orthorhombic GaFeMn2 in Cmcm | r2SCAN meta-GGA | conventional cell volume (16 atoms): 211.4 Å³
double perovskite WCoBa2O6 | r²SCAN+U | volume of the conventional unit cell (Z = 4): 536.4 Å³ | volume per atom: 13.41 Å³
pyrite-type osmium ditelluride | r²SCAN+rVV10 | unit cell volume: 264.5 Å³ | number of formula units Z: 4 | volume per atom: 22.04 Å³
orthorhombic W4NbTa3 in Pmmm | PET-OMat-S (machine-learned potential) | volume of the conventional unit cell: 136.9 Å³ | number of formula units Z: 1
rhombohedral UInTl2I6 in R3 | r²SCAN+U | volume of the conventional unit cell (hexagonal axes): 1454 Å³ | number of formula units Z: 3 | volume per atom: 48.46 Å³
hexagonal Nb3Sc in P6_3/mmc | DFT (PBEsol) | volume of the conventional unit cell: 152.0 Å³ | number of formula units Z: 2
Ag2Au2Sn in P3m1 | r2SCAN meta-GGA | conventional cell volume: 104.1 Å³ | number of formula units Z: 1
tetragonal Al7Ag in P4/mmm | TPSS | volume of the unit cell: 130.5 Å³ | number of formula units Z: 1
Na2MnI6 in Fm-3m | MS1 | volume of the unit cell (Z = 4): 1415 Å³
orthorhombic AlGaCu2Ca in Imm2 | r2SCAN meta-GGA | unit-cell volume: 174.8 Å³ | number of formula units Z: 2 | volume per atom: 17.48 Å³
tetragonal CuHfGe2 in P4/nmm | r2SCAN meta-GGA | unit cell volume: 129.0 Å³ | number of formula units Z: 2
hexagonal La5Ge3 in P6_3/mcm | r2SCAN meta-GGA | unit cell volume: 490.9 Å³ | number of atoms in the cell: 16
monoclinic zirconium disulfide (ZrS2) in P2_1/c | GFN1-xTB (tight binding) | unit cell volume (12 atoms): 253.1 Å³
monoclinic BiRhMg4 in C2/c | r2SCAN meta-GGA | volume of the unit cell (Z = 4): 588.5 Å³
AgF2H in R-3m | DFT (PBE) | conventional cell volume (hexagonal axes): 179.7 Å³ | number of atoms in the cell: 12
rhombohedral Ga2InYO6 in R3 | MACE-MPA-0 (machine-learned potential) | unit cell volume (hexagonal axes): 360.0 Å³ | number of atoms in the cell: 30
cubic MoTa in Pm-3m | EAM (force field) | cell volume: 33.45 Å³ | number of formula units Z: 1
monoclinic Cd5MgS4TeSe in Cm | SevenNet-0 (machine-learned potential) | unit cell volume: 667.9 Å³ | number of formula units Z: 2 | volume per atom: 27.83 Å³
LuMn4Al8 in I4/mmm | MACE-MPA-0 (machine-learned potential) | volume of the conventional unit cell (Z = 2): 385.2 Å³
rhombohedral HfSc2CaO6 in R3 | r2SCAN meta-GGA | volume of the conventional unit cell (hexagonal axes, Z = 3): 372.0 Å³ | volume per atom: 12.40 Å³
monoclinic Ge2SiSe6 in C2/c | r²SCAN+rVV10 | volume of the conventional unit cell: 959.8 Å³ | number of atoms in the cell: 36
cubic tin telluride | PET-OMat (a learned potential that was trained on PBE), at its own relaxed structure and not DFT's | unit cell volume (Z = 4): 263.0 Å³
hexagonal ReWS4 in P-6m2 | DFT-LDA | unit cell volume: 99.56 Å³ | number of atoms in the cell: 6
tetragonal Pt6FeCr in P4/mmm | MACE-MPA-0 (machine-learned potential) | unit-cell volume: 120.2 Å³ | number of atoms in the cell: 8
monoclinic ZnHgPb6Se8 in P2/m | DFT (PBE) | volume of the unit cell: 471.9 Å³ | number of atoms in the cell: 16 | volume per atom: 29.49 Å³
cubic Ti4H5 in P-43m | r2SCAN meta-GGA | cell volume: 81.81 Å³ | number of atoms in the cell: 9
ilmenite-type sodium manganese trichloride | DFT-LDA | volume of the conventional unit cell (hexagonal axes): 638.8 Å³ | number of formula units Z: 6
Ca2FeAlAsO3 in P4/nmm | r2SCAN meta-GGA | volume of the unit cell (Z = 2): 213.8 Å³ | volume per atom: 13.36 Å³
loellingite iron diarsenide | DFT (PBEsol) | unit cell volume (Z = 2): 88.71 Å³
CuAu-I ordered In0.5Ga0.5As in P-4m2 | DFT (PBEsol) | cell volume (4 atoms): 101.6 Å³
wurtzite silicon carbide | r²SCAN+D4 | unit-cell volume: 41.02 Å³ | number of formula units Z: 2 | volume per atom: 10.26 Å³
rhombohedral ZnHg4SeTe4 in R3m | vdW-DF-cx | cell volume (hexagonal axes, 30 atoms): 975.9 Å³